With rVV10, we obtain for In5GaSe3S3 (Cm) a cell volume (24 atoms) of 676.0 Å³. With EAM (force field), we obtain for L12 Ni3Fe a unit-cell volume of 41.47 Å³ and a number of formula units Z of 1. Calculations on Sc5Ru (C2/m) with PBEsol yield a cell volume of 254.8 Å³, a number of atoms in the cell of 12 and a volume per atom of 21.23 Å³. Calculations on As2Te3 (P21/c, No. 14) with r2SCAN+D4 yield a unit-cell volume (20 atoms) of 627.6 Å³. With r2SCAN+rVV10, we obtain for CdIn2SiAs4 (I-42m) a unit cell volume of 413.6 Å³ and a number of atoms in the cell of 16. With SevenNet-0 (machine-learned potential), we obtain for indium silver oxide (In3Ag5O4) (C2/m, No. 12) a volume of the unit cell of 461.3 Å³ and a number of formula units Z of 2. With r2SCAN, we obtain for intermetallic LaY4Cd5 (P4/mmm, No. 123) a cell volume of 268.8 Å³ and a number of formula units Z of 1. Calculations on KZr30Ge8N10Te4 (P2/m, No. 10) with r2SCAN yield a unit cell volume of 1017 Å³ and a number of atoms in the cell of 53. With r2SCAN+rVV10, we obtain for PtAu (R-3m) a unit-cell volume (hexagonal axes, 6 atoms) of 96.41 Å³ and a volume per atom of 16.07 Å³. Calculations on ZnSn(BO3)2 (R-3) with HSE06 yield a conventional cell volume (hexagonal axes) of 290.1 Å³ and a number of formula units Z of 3. With PBEsol, we obtain for GaBiS2 (C2/c) a unit cell volume (Z = 4) of 355.2 Å³. Calculations on hafnium boride (HfB) (Cmcm, No. 63) with r2SCAN yield a volume of the unit cell of 103.2 Å³, a number of atoms in the cell of 8 and a volume per atom of 12.90 Å³. With r2SCAN, we obtain for aluminum niobium oxide (Al3NbO6) (C2/m, No. 12) a unit cell volume of 399.6 Å³, a number of atoms in the cell of 40 and a volume per atom of 9.990 Å³. Calculations on CaRuGa2 (P4/mmm) with SCAN yield a cell volume of 69.89 Å³, a number of atoms in the cell of 4 and a volume per atom of 17.47 Å³. With PET-MAD-S 1.6 (machine-learned potential), we obtain for Y2Se3 (Fddd) a unit cell volume of 2315 Å³ and a number of atoms in the cell of 80. Calculations on strontium zinc chloride (SrZnCl4) (I41/a, No. 88) with HSE06 yield a unit cell volume (Z = 4) of 620.4 Å³. Calculations on RbNaAs2O6 (C2/c) with r2SCAN yield a cell volume V of 651.6 Å³ and a number of formula units Z of 4. With r2SCAN, we obtain for In5GaP3Sb3 (P3m1) a unit cell volume (Z = 1) of 352.3 Å³ and a volume per atom of 29.36 Å³. With PET-MAD-S 1.6 (machine-learned potential), we obtain for intermetallic Ag6SnBi (Pmm2, No. 25) a unit-cell volume (8 atoms) of 157.8 Å³ and a volume per atom of 19.72 Å³. Calculations on Si2CO6 (I4/m, No. 87) with r2SCAN+rVV10 yield a cell volume V (Z = 16) of 1951 Å³. With LDA, we obtain for BeMgZn2Te4 (P-42m) a cell volume (Z = 1) of 215.3 Å³ and a volume per atom of 26.91 Å³. With r2SCAN, we obtain for CaRh4Zn8 (I4/mmm) a cell volume of 401.7 Å³, a number of atoms in the cell of 26 and a volume per atom of 15.45 Å³. With SevenNet-l3i5 (machine-learned potential), we obtain for Hf6NiAs2 (P-62m) a unit cell volume (Z = 1) of 170.2 Å³. Calculations on LiB6C (Amm2, No. 38) with r2SCAN yield a unit cell volume (32 atoms) of 243.2 Å³ and a volume per atom of 7.600 Å³. With HSE06, we obtain for intermetallic BaMgAlSn2 (I-4m2, No. 119) a cell volume V (10 atoms) of 283.0 Å³. With r2SCAN+rVV10, we obtain for zirconium telluride (Zr6Te5) (Amm2, No. 38) a volume of the conventional unit cell of 542.3 Å³ and a number of atoms in the cell of 22. Calculations on MgZn3Te4 (P-4m2) with PET-OMat-S (machine-learned potential) yield a conventional cell volume (8 atoms) of 246.3 Å³ and a volume per atom of 30.79 Å³. Calculations on Ti (Im-3m) with r2SCAN+SOC yield a volume of the conventional unit cell of 34.42 Å³, a number of atoms in the cell of 2 and a volume per atom of 17.21 Å³. Calculations on Mg3Ag12Cd3Al2 (R3) with r2SCAN yield a volume of the unit cell (hexagonal axes) of 1078 Å³, a number of formula units Z of 3 and a volume per atom of 17.96 Å³. Calculations on matlockite-type EuOCl with r2SCAN yield a unit cell volume of 106.9 Å³ and a number of formula units Z of 2. With LDA, we obtain for lead tin oxide (PbSnO2) (R3m, No. 160) a unit-cell volume (hexagonal axes, Z = 3) of 209.8 Å³. Calculations on barium copper gallium phosphide (BaCuGaP2) (I-4m2, No. 119) with rev-vdW-DF2 yield a cell volume V of 204.7 Å³, a number of atoms in the cell of 10 and a volume per atom of 20.47 Å³.